First-principles data

Mg2CdZn3Te6 in P3m1, +0.8% biaxial strain in the (0001) plane | r²SCAN | calculated energy band gap: 1.64 eV
Rb2VO(P2O7) in Pnma | r²SCAN+U | effective density of states in the valence band at room temperature: 5.6e+20 per cm³ | spacing between the uppermost valence band and the next one of like spin: 0.00 eV | E_VBM − E_VBM(opposite spin): 1.49 eV
GeV2O6 in P42/mnm, u: 5.0, double counting: following, bands: r2scan, kelvin: 600 | r²SCAN+DMFT at 600 K with U = 5 eV, paramagnetic | maximum persistent local magnetic moment along one axis in the paramagnetic state (DMFT): 0.97 Bohr magnetons | max. local √⟨m_z²⟩ (DMFT): 1.52 Bohr magnetons
Ni4Sb in I4/m | PBEsol+DMFT at 600 K with a fixed double counting, paramagnetic | DMFT spectral gap in the paramagnetic state: 0.0 eV | DMFT mass enhancement: 1.56 | γ_DMFT per f.u.: 14.4 mJ/(mol K²) | max. local √⟨m_z²⟩ (DMFT): 0.98 Bohr magnetons | maximum persistent local magnetic moment along one axis in the paramagnetic state (DMFT): 0.12 Bohr magnetons
AgInZrTe3 in P21/m | r²SCAN+rVV10 | electric field gradient (EFG) V_zz at silver nuclei: 0.90 ×10²¹ V/m² | EFG asymmetry (Ag): 0.07 | electric field gradient (EFG) V_zz at indium nuclei: 2.89 ×10²¹ V/m² | EFG asymmetry (In): 0.86 | In quadrupolar coupling constant C_Q (absolute value): 53.9 MHz | highest In NQR frequency: 8.43 MHz
Fm-3m Al(110) on a Fd-3m ZnGa2O4(110) substrate, fit 3 | r²SCAN+rVV10 | closest atomic contact across the interface: 1.83 Å | dipole potential step across the interface: 0.137 eV
Fm-3m ZrO2(110) on a F-43m AlAs(110) substrate | r²SCAN+rVV10 | W_sep: 1.25 J/m^2 | closest atomic contact across the interface: 1.74 Å | dipole potential step across the interface: -2.50 eV
Zr3MnO in Pm-3m, -1% axial strain in the [110] direction | r²SCAN+rVV10 | magnetization M: 0.56 μB/atom
MnAgZn3 in Cmcm | r²SCAN | slope of ln(magnetic moment) vs. ln(volume): 0.45 | bulk modulus (K): 98.3 GPa
Sb8Se3S9 in P-1 | HSE06 | undoped Seebeck coefficient α at 900 K (scattering rate ∝ DOS): -880 μV K⁻¹
Pa-3 PtAs2(110)/F-43m LiAlGe(110) | r²SCAN+rVV10 with HSE06 band edges | CBM of PtAs2 relative to LiAlGe: 0.08 eV
GdMgCuAs2 in P3m1 | r²SCAN | energy above the convex hull: 10 meV/atom | energy of cohesion: 4.04 eV atom⁻¹ | crystal density: 6.29 g/cm³